Simulation summary

diffusion Monte Carlo on cohesion (with LDA's fixed nodes) predicts that Be2SeS in P-4m2 has a diffusion Monte Carlo cohesive energy of 4.16 eV/atom.
diffusion Monte Carlo on cohesion (with LDA's fixed nodes) predicts that cristobalite-type boron arsenate has a diffusion Monte Carlo cohesive energy of 5.26 eV/atom.
diffusion Monte Carlo on cohesion (with LDA's fixed nodes) gives cubic triberyllium dinitride a diffusion Monte Carlo cohesive energy of 5.16 eV/atom.
diffusion Monte Carlo on cohesion (with LDA's fixed nodes) gives tetragonal Ca4SbPO in I4mm, no. 107 a diffusion Monte Carlo cohesive energy of 4.13 eV/atom.
diffusion Monte Carlo on cohesion (with LDA's fixed nodes) gives rhombohedral Y3ScO6 in R-3, no. 148 a diffusion Monte Carlo cohesive energy of 7.23 eV/atom.